First-principles data

- melt-quenched amorphous Te39Se38Sb23: r²SCAN+rVV10 (remark: a learned potential made the glass; this method failed its lab check; its conductivities tend to be low) κAF at 600 K 0.152 W/mK
- InMoSc2C [P4/mmm, No. 123]: r2SCAN meta-GGA average volume per atom 17.2 Å³ per atom
- amorphous GeO2, Ru on Ge's site: HSE06 hybrid DFT (remark: this method failed its lab check; a learned potential made the glass) CTL standard deviation across sites, (+2/+1), relative to E_VBM 0.17 eV, CTL standard deviation across sites, (+1/0), relative to E_VBM 0.17 eV, CTL standard deviation across sites, (0/-1), relative to E_VBM 0.43 eV
- CoMgAg2F6 [P21/c, No. 14]: r²SCAN+U elastic stiffness C46 0.3 GPa
- Mn2LiSi2Te6 [R-3, No. 148]: r2SCAN meta-GGA E_form -0.44 eV/atom
- Ga4Pd3RhY2 [P-4m2, No. 115]: r2SCAN meta-GGA ρ × λ (worst axis) 19.3 ×10⁻¹⁶ Ω m²
- Fm-3m ScSb(100) on F-43m BeSe(110), fit 2: r²SCAN+rVV10 with HSE06 band edges (remark: this method failed a lab check: a barrier's change between two metals on one substrate) n-type barrier height 1.08 eV, p-type barrier height 2.26 eV
- tantalum tetratelluride [P4/mcc, No. 124], [001] axis strained uniaxially by -0.8%: GGA-PBEsol lowest optical phonon frequency at Γ (imaginary shown as negative) 52.67 cm-1
- Pt(100) (Fm-3m) on ZrSi(010) (Cmcm): r²SCAN+rVV10 W_sep 5.27 J m-2, shortest nearest-neighbor distance across the interface 2.33 Å, ΔΦ (Pt relative to ZrSi) 1.28 eV
- SnCdMgS3 [P3m1, No. 156], (11-20) in-plane biaxial strain of +1%: DFT-LDA average volume per atom 20.4 Å³ per atom
- V6C2N [P-31m, No. 162]: r2SCAN meta-GGA imaginary part of the interband dielectric function at 0.5 eV 51, imaginary part of the interband dielectric function at 0.75 eV 44, imaginary part of the interband dielectric function at 1 eV 38, imaginary part of the interband dielectric function at 1.25 eV 34, imaginary part of the interband dielectric function at 1.5 eV 31, imaginary part of the interband dielectric function at 2 eV 30
- lanthanum disilicate [C2/m, No. 12]: r2SCAN meta-GGA n(O 2p) per atom summed over filled states 5.0, O 2p-band center vs. VBM (occupied states) -1.98 eV